DFT results

| Crystal | Symmetry | Case | Theory | Remark | Result |
|---|---|---|---|---|---|
| C₁₈H₅₄B₂P₂Si₄ | #2 | - | r2SCAN+rVV10 | - | energy above hull 65 meV/atom; cohesive energy 4.01 eV/atom; density 1.11 g/cm³ |
| YGdAl₄ | #216 | - | SOGGA | - | lowest optical phonon at the zone centre (negative if imaginary) 136.8 cm⁻¹ |
| Mg₃VO₄ | #13 | at T = 600 K | r2SCAN+U | - | cubic forces at classical thermal displacements percent of harmonic 19; four phonon percent of heat carrying phonons scattering 11 |
| KZn₂(HPO₄)(PO₄) | #2 | - | r2SCAN | - | elastic constant (C44) 20.4 GPa; elastic constant (C55) 17.7 GPa; elastic constant (C66) 14.1 GPa; elastic constant (C14) 3.1 GPa; elastic constant (C15) -7.0 GPa; elastic constant (C16) 1.1 GPa |
| Ti₆Sn₂C | #164 | - | r2SCAN | - | permittivity at 633 nm (ε1) 2.9; permittivity at 633 nm (ε2) 14 |
| Ta₄N₅ | #87 | Se_N (5-fold site), substituted fraction x = 1/20 | LDA | - | density of states within about 0.4 eV of the Fermi level 0.206 states/eV per atom |
| Y3Zn8In | R3m | - | r2SCAN | - | energy of formation -0.31 eV per atom |
| CrRu₃ | #44 | - | r2SCAN | - | log moment slope with log volume 2.62; hydrostatic bulk modulus 263 GPa |
| cobalt monophosphide (CoP) | #62 | - | r2SCAN + spin-orbit coupling | - | spin magnetisation 0.15 T |
| Tl₂Sr(TeO₃)₂ | #12 | - | r2SCAN+rVV10 | - | energy above hull 76 meV/atom; cohesive energy 4.08 eV/atom; density 6.45 g/cm³; formation energy with spin-orbit coupling -1.428 eV/atom |
| ZrAgAu₆ | #12 | - | r2SCAN | - | mean Bader charge (Zr) 1.89 e; mean Bader charge (Ag) 0.27 e; mean Bader charge (Au) -0.36 e |
| BSeF | P3m1 | - | r2SCAN+rVV10 | - | computed layer band gap 3.44 eV; computed layer least direct gap 4.35 eV |
| amorphous Si84Sc16 oxynitride with 35% N | - | - | r2SCAN | a learned potential made the glass | formation energy -2.278 eV/atom |
| V4ZnGeC2 | P-6m2 | - | r2SCAN | - | elastic constant (C11) 328 GPa; elastic constant (C12) 96.6 GPa; elastic constant (C13) 121 GPa; elastic constant (C33) 294 GPa; elastic constant (C44) 124 GPa |
| MgHg₂Pb₂S₅ | #44 | - | r2SCAN | - | computed band gap 1.08 eV |
| (0001) Ta₄GeC₂Sb₂ surface | #187 | - | the study of adsorption in HSE06 (starting from r2SCAN's structures) | - | adsorption energy of O by HSE06 1.57 eV |
| (10-10) YPdSn surface | #189 | outermost layer Sn, subsurface Pd and, on the other side, outermost layer YPdSn, subsurface Sn | r2SCAN | - | mean surface energy 1.26 J/m²; mean tensile surface stress averaged over directions 1.3 N/m |
| Lu2(CN2)3 | R32 | - | r2SCAN | - | elastic constant (C11) 91.8 GPa; elastic constant (C12) 56.7 GPa; elastic constant (C13) 86.2 GPa; elastic constant (C33) 309 GPa; elastic constant (C44) 28.3 GPa; elastic constant (C14) -1.6 GPa |
| Tb4Ni10Ga21 | C2/m | - | r2SCAN | - | states at the Fermi level per eV per atom of its element (Tb 5d) 0.39; states at the Fermi level per eV per atom of its element (Ni 3d) 0.33; states at the Fermi level per eV per atom of its element (Ga 4s) 0.038; states at the Fermi level per eV per atom of its element (Ga 4p) 0.18 |
| CsRhTe₂ | #166 | - | HSE06 | - | computed band gap 1.17 eV |
| Li₃Cd₂Cl₇ | #36 | - | r2SCAN | - | mean Bader basin volume (Li) 4.0 Å³; mean Bader basin volume (Cd) 15.9 Å³; mean Bader basin volume (Cl) 30.8 Å³ |
| ReTiMo₂Te₈ | #25 | - | r2SCAN | - | net moment 0.06 μB per atom |
| rhombohedral Sb(0001)/hexagonal Y₅Ge₃(0001) junction | - | - | r2SCAN+rVV10 | - | work of separation 1.84 J/m²; shortest distance across 2.79 Å; contact potential 1.63 eV |
| ThRuSi3 | I4mm | - | r2SCAN | - | resistivity rise at 300 K 0.39 % per K; resistivity at 77 K 3.5 μΩ cm; resistivity of 8nm wire along best of three axes at 300 K 38 μΩ cm; current weighted mean free path at 300 K 7.7 nm; Drude lifetime at 300 K 13 fs; electronic thermal conductivity by Wiedemann Franz at 300 K 26 W/(m K) |